Simulation summary

1. B2S2O9 (space group C2), electrons: r²SCAN+SOC highest power factor over relaxation time (300 K) 3.3 ×10¹⁰ W/(m K² s), highest power factor over relaxation time (600 K) 8.9 ×10¹⁰ W/(m K² s), highest power factor over relaxation time (900 K) 15 ×10¹⁰ W/(m K² s)
2. Cu₂HgGeTe₂Se₂ (space group C2), hole carriers: r²SCAN+SOC (remark: The undoped crystal's own electrons and holes change the coefficient by 10 μV/K or more up to 10¹⁹ per cm³ at 300 K, up to 10²⁰ at 600 K and up to 10²⁰ at 900 K, and the second set's often at heavier doping and lower temperature too. Those values, of which some even have their sign reversed, hang on the overlap, and on giving electrons and holes the same relaxation time. r2SCAN can close a real gap. HSE06 gives these bands a gap of 0.34 eV) highest power factor over relaxation time (300 K) 7.7 ×10¹⁰ W/(m K² s), highest power factor over relaxation time (600 K) 28 ×10¹⁰ W/(m K² s), highest power factor over relaxation time (900 K) 50 ×10¹⁰ W/(m K² s)
3. Ag₂BeSiTe₄ (space group I4̄), conduction electrons: HSE06+SOC highest power factor over relaxation time (300 K) 5.1 ×10¹⁰ W/(m K² s), highest power factor over relaxation time (600 K) 16 ×10¹⁰ W/(m K² s), highest power factor over relaxation time (900 K) 28 ×10¹⁰ W/(m K² s)
4. CaLu₂O₄ (space group Pnma), conduction electrons: r²SCAN+SOC highest power factor over relaxation time (300 K) 4.1 ×10¹⁰ W/(m K² s), highest power factor over relaxation time (600 K) 12 ×10¹⁰ W/(m K² s), highest power factor over relaxation time (900 K) 19 ×10¹⁰ W/(m K² s)